compound; symmetry; expt.; theory; result
Na2Zn3SnP4; Cm; -; r²SCAN shifted to the HSE06 gap; "refractive index at 589 nm (perpendicular to the bc plane) 3.17; refractive index at 589 nm (along b) 3.28; refractive index at 589 nm (along c) 3.43"
KNaTe; Pnma; -; r²SCAN+rVV10 shifted to the HSE06 gap; "refractive index at 589 nm (along a) 2.19; refractive index at 589 nm (along b) 2.19; refractive index at 589 nm (along c) 2.22"
AgBiSe2; R-3m; -; r²SCAN shifted to the HSE06 gap+SOC; "refractive index at 589 nm (across c) 4.62; refractive index at 589 nm (along c) 3.92"
Mg2In3TiS8; R-3m; -; r²SCAN shifted to the HSE06 gap; "refractive index at 589 nm (across c) 2.56; refractive index at 589 nm (along c) 2.77"
RaMgBiH; P3m1; -; r²SCAN+rVV10 shifted to the HSE06 gap; "refractive index at 589 nm (across c) 3.86; refractive index at 589 nm (along c) 3.24"
TbYGeBr2; P3m1; -; r²SCAN+rVV10 shifted to the HSE06 gap; "refractive index at 589 nm (across c) 2.22; refractive index at 589 nm (along c) 3.16"
Ca2PbUS6; R3; -; r²SCAN shifted to the HSE06 gap+SOC; "refractive index at 589 nm (across c) 3.27; refractive index at 589 nm (along c) 3.22"
C2H8N4O4Se; P-1; -; r²SCAN+rVV10 shifted to the HSE06 gap; "refractive index at 589 nm (at 32° from b) 1.54; refractive index at 589 nm (at 4° from a) 1.78; refractive index at 589 nm (at 52° from c) 1.79"
Cs3PrPm2S6; C2/m; -; r²SCAN+rVV10 shifted to the HSE06 gap; "refractive index at 589 nm (perpendicular to the ab plane) 2.22; refractive index at 589 nm (along a) 2.32; refractive index at 589 nm (along b) 2.32"
C9H12N2O; P21; -; r²SCAN+rVV10 shifted to the HSE06 gap; "refractive index at 589 nm (at 12° from a) 1.75; refractive index at 589 nm (along b) 1.82; refractive index at 589 nm (at 17° from c) 1.94"
Na2LuWO4(PO4); Ibca; -; r²SCAN shifted to the HSE06 gap; "refractive index at 589 nm (along a) 1.72; refractive index at 589 nm (along b) 1.76; refractive index at 589 nm (along c) 1.73"
NaMgSnCl6; P-31c; -; r²SCAN+rVV10 shifted to the HSE06 gap; "refractive index at 589 nm (across c) 1.92; refractive index at 589 nm (along c) 1.87"
Ag2PbSnBr6; R-3; -; r²SCAN shifted to the HSE06 gap+SOC; "refractive index at 589 nm (across c) 2.58; refractive index at 589 nm (along c) 2.63"
huntite-type ErFe3(BO3)4; R32; -; r²SCAN+U shifted to the HSE06 gap; "refractive index at 589 nm (across c) 2.00; refractive index at 589 nm (along c) 1.91"
Li4GeSiO6; C2; -; r²SCAN shifted to the HSE06 gap; "refractive index at 589 nm (perpendicular to the ab plane) 1.72; refractive index at 589 nm (along b) 1.76; refractive index at 589 nm (along a) 1.76"
CdAl2Br8; C2/m; -; r²SCAN+rVV10 shifted to the HSE06 gap; "refractive index at 589 nm (along b) 1.83; refractive index at 589 nm (at 44° from a) 1.87; refractive index at 589 nm (at 40° from c) 1.89"
AgSe2Cl; P21/c; -; r²SCAN+rVV10 shifted to the HSE06 gap; "refractive index at 589 nm (at 17° from c) 2.85; refractive index at 589 nm (along b) 2.93; refractive index at 589 nm (at 46° from a) 3.05"
C6H4BrNO3; P21/c; -; r²SCAN+rVV10 shifted to the HSE06 gap; "refractive index at 589 nm (at 30° from a) 1.57; refractive index at 589 nm (along b) 2.58; refractive index at 589 nm (at 46° from c) 3.34"
Cm2Ti2O5S2; I4/mmm; -; r²SCAN shifted to the HSE06 gap; "refractive index at 589 nm (across c) 2.61; refractive index at 589 nm (along c) 2.62"
LiNd6O4(BO3)3F2; C2/c; -; r²SCAN shifted to the HSE06 gap; "refractive index at 589 nm (along b) 1.83; refractive index at 589 nm (at 5° from a) 1.83; refractive index at 589 nm (nearly perpendicular to the ab plane) 1.86"
LaSe2; P21/c; -; r²SCAN+rVV10 shifted to the HSE06 gap; "refractive index at 589 nm (along a) 3.10; refractive index at 589 nm (along c) 4.28; refractive index at 589 nm (along b) 4.71"
ScGa2Cl5; C2/c; -; r²SCAN+rVV10 shifted to the HSE06 gap; "refractive index at 589 nm (nearly perpendicular to the ab plane) 2.13; refractive index at 589 nm (at 6° from a) 2.21; refractive index at 589 nm (along b) 2.24"
IrPSe; Pca21; -; r²SCAN shifted to the HSE06 gap; "refractive index at 589 nm (along a) 3.96; refractive index at 589 nm (along b) 4.07; refractive index at 589 nm (along c) 3.94"
CaMo2O5(SeO3)2; P-1; -; r²SCAN+rVV10 shifted to the HSE06 gap; "refractive index at 589 nm (perpendicular to the ac plane) 2.03; refractive index at 589 nm (at 8° from c) 2.20; refractive index at 589 nm (at 14° from a) 2.24"
PbCd2HfO6; R3; -; r²SCAN shifted to the HSE06 gap; "refractive index at 589 nm (across c) 2.26; refractive index at 589 nm (along c) 2.20"
S4N2; P42nm; -; r²SCAN+rVV10 shifted to the HSE06 gap; "refractive index at 589 nm (across c) 3.02; refractive index at 589 nm (along c) 1.98"
TlI-type AgCl; -; AgCl (Fm-3m): refractive index 2; r²SCAN shifted to the HSE06 gap; "refractive index at 589 nm (along a) 2.25; refractive index at 589 nm (along b) 2.14; refractive index at 589 nm (along c) 2.23"
CsAgVBr6; C2; -; r²SCAN+U+rVV10 shifted to the HSE06 gap; "refractive index at 589 nm (at 32° from a) 1.67; refractive index at 589 nm (at 36° from c) 2.15; refractive index at 589 nm (along b) 3.40"
Zr2Ir2BiSb; Pm; -; r²SCAN shifted to the HSE06 gap; "refractive index at 589 nm (at 8° from c) 4.67; refractive index at 589 nm (along b) 4.68; refractive index at 589 nm (nearly perpendicular to the bc plane) 4.69"
Ca2PoI2; P-3m1; -; r²SCAN+rVV10 shifted to the HSE06 gap; "refractive index at 589 nm (across c) 2.33; refractive index at 589 nm (along c) 2.27"
Ag3Bi3ZrS8; R-3m; -; r²SCAN shifted to the HSE06 gap; "refractive index at 589 nm (across c) 4.94; refractive index at 589 nm (along c) 3.70"
LiPuBr3; P21/m; -; r²SCAN+rVV10 shifted to the HSE06 gap; "refractive index at 589 nm (along b) 0.79; refractive index at 589 nm (at 27° from c) 1.70; refractive index at 589 nm (at 23° from a) 1.97"